Simulation summary

At the r²SCAN level, ScHfW3C5 in P3m1 shows a unit cell volume (Z = 1) of 109.8 Å³.
At the GGA-PBEsol level, ReRh5Ni2 in I4/mmm shows a volume of the unit cell (16 atoms) of 206.5 Å³.
At the r2SCAN+U level, Ca2CoNb2O8 in C2/c shows a unit cell volume (Z = 4) of 634.9 Å³.
According to LDA, Ge4S2SeTe in Pm has a cell volume of 170.2 Å³ and a number of atoms in the cell of 8.